Calculated properties

Crystal	Functional	Remark	Result
LaIn0.25Sc0.75O3–SrHf0.75Zr0.25O3 heterointerface, (001) orientation, at the in-plane lattice constant of LaIn0.25Sc0.75O3	a dielectric-dependent hybrid+SOC	-	hole barrier from the first layer into the second 0.576 eV; computed first layer's gap 6.370 eV; computed second layer's gap 6.267 eV
β-Al0.25In0.25Ga1.5O3–β-Ga2O3 heterointerface, (001) orientation, at the in-plane lattice constant of β-Al0.25In0.25Ga1.5O3	a dielectric-dependent hybrid+SOC	this method failed a lab check: barrier for holes	hole barrier from the first layer into the second 0.006 eV
BaSnO3–LaScO3 heterointerface, (001) orientation, at the in-plane lattice constant of BaSn0.5Ge0.5O3	a dielectric-dependent hybrid+SOC	-	hole barrier from the first layer into the second -0.617 eV; computed first layer's gap 3.60 eV; computed second layer's gap 6.18 eV
KNbO3/NaNbO3 on KNbO3(001)	a dielectric-dependent hybrid+SOC	-	hole barrier from the first layer into the second -0.015 eV; computed first layer's gap 2.889 eV; computed second layer's gap 3.134 eV
InSb0.9375As0.0625–Mg0.75Hg0.25Te heterointerface, (110) orientation, at the in-plane lattice constant of Mg0.75Hg0.25Te	HSE06+SOC	a layer has next to no gap	hole barrier from the first layer into the second 1.143 eV; computed first layer's gap 0.016 eV; computed second layer's gap 1.845 eV
KNbO3–LaSc0.75Al0.25O3 heterointerface, (001) orientation, at the in-plane lattice constant of KNbO3	a dielectric-dependent hybrid+SOC	-	hole barrier from the first layer into the second 0.102 eV; computed first layer's gap 2.889 eV; computed second layer's gap 6.278 eV
Sr0.5Pb0.5HfO3/SrHfO3 on Sr0.5Pb0.5HfO3(001)	a dielectric-dependent hybrid+SOC	-	hole barrier from the first layer into the second 1.213 eV; computed first layer's gap 4.271 eV; computed second layer's gap 6.438 eV
LaGaO3/SrSnO3 on KTaO3(001)	a dielectric-dependent hybrid+SOC	-	hole barrier from the first layer into the second 0.698 eV; computed first layer's gap 5.46 eV; computed second layer's gap 4.53 eV
SrZrO3–SrHfO3 heterointerface, (001) orientation, at the in-plane lattice constant of SrHfO3	a dielectric-dependent hybrid+SOC	-	hole barrier from the first layer into the second -0.016 eV; computed first layer's gap 5.917 eV; computed second layer's gap 6.437 eV
Hg0.125Zn0.875S0.6875Te0.3125–Ga0.375In0.625P heterointerface, (110) orientation, at the in-plane lattice constant of Ge	HSE06+SOC	-	hole barrier from the first layer into the second -0.117 eV; computed first layer's gap 1.778 eV; computed second layer's gap 1.761 eV
β-AlGa0.5In0.5O3–β-Ga1.75Al0.25O3 heterointerface, (010) orientation, at the in-plane lattice constant of β-Ga2O3	a dielectric-dependent hybrid+SOC	this method failed a lab check: barrier for holes	hole barrier from the first layer into the second -0.090 eV
KNbO3–KNb0.25Ta0.75O3 heterointerface, (001) orientation, at the in-plane lattice constant of KNbO3	a dielectric-dependent hybrid+SOC	-	hole barrier from the first layer into the second 0.155 eV; computed first layer's gap 2.889 eV; computed second layer's gap 3.441 eV
BaTiO3–SrZrO3 heterointerface, (001) orientation, at the in-plane lattice constant of SrZrO3	a dielectric-dependent hybrid+SOC	-	hole barrier from the first layer into the second 0.964 eV; computed first layer's gap 3.009 eV; computed second layer's gap 5.925 eV
LaSc0.25Ga0.75O3–LaSc0.75Al0.25O3 heterointerface, (001) orientation, at the in-plane lattice constant of LaSc0.25Ga0.75O3	a dielectric-dependent hybrid+SOC	-	hole barrier from the first layer into the second -0.084 eV; computed first layer's gap 6.467 eV; computed second layer's gap 6.293 eV
Ge–GaP0.5625As0.4375 heterointerface, (110) orientation, at the in-plane lattice constant of Ge	HSE06+SOC	-	hole barrier from the first layer into the second 0.757 eV; computed first layer's gap 0.716 eV; computed second layer's gap 1.670 eV
AlN–Al0.875In0.125N heterointerface, (0001) orientation, at the in-plane lattice constant of Al0.1875Ga0.8125N	HSE06+SOC	this method failed a lab check: barrier for holes	hole barrier from the first layer into the second -0.031 eV
In0.0625Al0.9375Sb/In0.0625Al0.1875Ga0.75As0.25Sb0.75 on GaSb(001)	HSE06+SOC	-	hole barrier from the first layer into the second -0.231 eV; computed first layer's gap 1.402 eV
NaTaO3–BiAlO3 heterointerface, (001) orientation, at the in-plane lattice constant of BiAlO3	a dielectric-dependent hybrid+SOC	-	hole barrier from the first layer into the second -1.109 eV; computed first layer's gap 4.472 eV; computed second layer's gap 2.973 eV
LaAlO3–BiGaO3 heterointerface, (001) orientation, at the in-plane lattice constant of BiGaO3	a dielectric-dependent hybrid+SOC	-	hole barrier from the first layer into the second -0.918 eV; computed first layer's gap 5.406 eV; computed second layer's gap 3.294 eV
Ba0.5Sr0.5Zr0.75Ti0.25O3–KSb0.25Nb0.75O3 heterointerface, (001) orientation, at the in-plane lattice constant of KTaO3	a dielectric-dependent hybrid+SOC	-	hole barrier from the first layer into the second -0.273 eV; computed first layer's gap 4.603 eV; computed second layer's gap 3.187 eV
LaIn0.25Al0.75O3–NaNb0.25Ta0.75O3 heterointerface, (001) orientation, at the in-plane lattice constant of SrTiO3	a dielectric-dependent hybrid+SOC	-	hole barrier from the first layer into the second 0.424 eV; computed first layer's gap 6.36 eV; computed second layer's gap 4.07 eV